monoclinic K4CaSnSe2Te2 (Pm) by r2SCAN+rVV10+SOC => unit cell volume 400.1 Å³, number of atoms in the cell 10
FeCo6Ni2 (Immm) by DFT-r2SCAN => unit-cell volume 195.1 Å³, number of formula units Z 2, volume per atom 10.84 Å³
Ti (Im-3m) by SevenNet-0 (machine-learned potential) => unit cell volume 34.39 Å³, number of atoms in the cell 2
Ca3Cu4Si2 (Cmmm) by DFT-PBEsol => volume of the conventional unit cell 347.0 Å³, number of atoms in the cell 18, volume per atom 19.28 Å³
GeBr4 (P21/c) by r2SCAN+rVV10 => volume of the conventional unit cell (20 atoms) 668.2 Å³, volume per atom 33.41 Å³
monoclinic Ba2BiPaO6 (P21/c) by DFT-HSE06 => cell volume (Z = 2) 346.0 Å³
monoclinic RbInS2 (C2/c) by optB86b-vdW => cell volume (Z = 16) 1898 Å³, volume per atom 29.65 Å³
La6CBi2 (Fm-3m) by r2SCAN+rVV10 => unit-cell volume 1070 Å³, number of formula units Z 4
In3Al2As5 (R3m) by DFT-r2SCAN => unit cell volume (hexagonal axes, 30 atoms) 783.9 Å³
MoRh5Ga4 (P4/mmm) by r2SCAN+rVV10 => cell volume 135.8 Å³, number of formula units Z 1
orthorhombic K3CrAs2 (Ibam) by DFT-r2SCAN => volume of the unit cell 757.0 Å³, number of formula units Z 4
monoclinic Ag4CoS3 (Pc) by r2SCAN+rVV10 => unit cell volume (Z = 8) 1139 Å³
cubic W3Mo (Fm-3m) by DFT-r2SCAN => unit cell volume 253.4 Å³, number of atoms in the cell 16
trigonal MgSc6Si2Se14 (P3) by DFT-r2SCAN => volume of the conventional unit cell 504.8 Å³, number of formula units Z 1
triclinic Ba6Si (P-1) by DFT-r2SCAN => cell volume V (Z = 8) 3093 Å³
orthorhombic Ta2Al2GeSi (Amm2) by DFT-r2SCAN => volume of the conventional unit cell 188.5 Å³, number of atoms in the cell 12, volume per atom 15.71 Å³
Nb2Mo2V3CrC4 (I4mm) by DFT-PBEsol => unit-cell volume (Z = 2) 274.1 Å³
CoV2S4 (C2/m) by PET-OMat-S (machine-learned potential) => unit cell volume (Z = 2) 201.6 Å³
hexagonal Zr2FeAs2 (P63/mmc) by DFT-r2SCAN => cell volume 173.0 Å³, number of atoms in the cell 10, volume per atom 17.30 Å³
orthorhombic LaRuIrAsP (C2221) by r2SCAN+SOC => volume of the unit cell (Z = 4) 374.3 Å³
rhombohedral K5CuSbAs (R3m) by PET-MAD-S 1.6 (machine-learned potential) => unit cell volume (hexagonal axes, Z = 3) 793.7 Å³
orthorhombic AuCd2 (Immm) by DFT-PBEsol => unit cell volume 114.8 Å³, number of atoms in the cell 6, volume per atom 19.14 Å³
V6TeSe (Pm-3) by WC => unit-cell volume (8 atoms) 110.6 Å³
tetragonal CaMnSb2 (P4/nmm) by DFT-r2SCAN => volume of the conventional unit cell 209.1 Å³, number of atoms in the cell 8
monoclinic Mg2TiPb (C2/m) by HISS => unit cell volume (Z = 2) 164.4 Å³, volume per atom 20.55 Å³
Sn (P43212) by PET-OMat-S (machine-learned potential) => volume of the conventional unit cell 380.7 Å³, number of atoms in the cell 12
cubic SrNbO3 by TPSS => unit cell volume 68.19 Å³, number of atoms in the cell 5
monoclinic Bi2Pd (C2/m) by MS-B86bl => unit-cell volume 147.4 Å³, number of atoms in the cell 6, volume per atom 24.57 Å³
tetragonal NaGaS2 (I4/mcm) by DFT-HSE06 => unit cell volume 353.4 Å³, number of atoms in the cell 16, volume per atom 22.09 Å³
cubic ZnMo2O4 (Fd-3m) by r2SCAN+U => volume of the conventional unit cell (Z = 8) 673.1 Å³
Pt (platinum) by DFT-PBEsol => unit cell volume 59.89 Å³, number of atoms in the cell 4, volume per atom 14.97 Å³
trigonal RbAu3Te2 (P-3m1) by r2SCAN+rVV10 => cell volume V 191.6 Å³, number of formula units Z 1